Calculated properties

Within r²SCAN, Au4 Ca1 Sc3 (space group R-3m) is found to have a distance between the nearest scandium and gold atoms of 2.80 Å and a distance between the nearest calcium and gold atoms of 3.04 Å.

HfAgSi (space group P-6m2) was studied in r²SCAN, where its distance between the nearest silver and silicon atoms equals 2.50 Å and its distance between the nearest hafnium and silver atoms equals 2.95 Å.

C6H10N18O2 (space group P-1) was studied in r2SCAN+rVV10, where its distance between the nearest hydrogen and nitrogen atoms equals 1.01 Å, its distance between the nearest oxygen and nitrogen atoms equals 1.29 Å, its distance between the nearest carbon and nitrogen atoms equals 1.31 Å and its NN N–N separation equals 1.31 Å.

Within r2SCAN+U, O6 Pu1 Rb1 Ru1 (space group Imma) is found to have a distance between the nearest ruthenium and oxygen atoms of 1.87 Å, a distance between the nearest plutonium and oxygen atoms of 2.04 Å and a distance between the nearest rubidium and oxygen atoms of 3.24 Å.

MoSi2-type TaNi2 was studied in r²SCAN, where its distance between the nearest tantalum and nickel atoms equals 2.58 Å.

Within r2SCAN+U, Cr3 Mn3 O8 (space group C2/m) is found to have a distance between the nearest manganese and oxygen atoms of 1.96 Å and a distance between the nearest chromium and oxygen atoms of 1.98 Å.

Within r²SCAN, La2 O6 Rh1 Y1 (space group P2_1/c) is found to have a distance between the nearest rhodium and oxygen atoms of 2.06 Å, a distance between the nearest yttrium and oxygen atoms of 2.21 Å and a distance between the nearest lanthanum and oxygen atoms of 2.40 Å.

Sr2PbO4-type dicadmium stannate was studied in r²SCAN, where its distance between the nearest tin and oxygen atoms equals 2.05 Å and its distance between the nearest cadmium and oxygen atoms equals 2.27 Å.

Within r²SCAN, Cr4 Ru1 W1 (space group F-43m) is found to have a NN Cr–Cr separation of 2.33 Å, a distance between the nearest tungsten and chromium atoms of 2.77 Å and a distance between the nearest chromium and ruthenium atoms of 2.78 Å.

Within r2SCAN+rVV10, antimony sulfochloride (space group Pnma) is found to have a distance between the nearest antimony and sulfur atoms of 2.49 Å and a distance between the nearest antimony and chlorine atoms of 2.80 Å.

Ga2 O1 Sr8 (space group C2/m) was studied in r2SCAN+rVV10, where its distance between the nearest strontium and oxygen atoms equals 2.48 Å, its NN Ga–Ga separation equals 2.62 Å and its distance between the nearest strontium and gallium atoms equals 3.25 Å.

Within r²SCAN, LaPdAgGe2 (space group I-4m2) is found to have a NN Ge–Ge separation of 2.47 Å, a distance between the nearest silver and germanium atoms of 2.59 Å, a distance between the nearest palladium and germanium atoms of 2.59 Å and a distance between the nearest lanthanum and germanium atoms of 3.33 Å.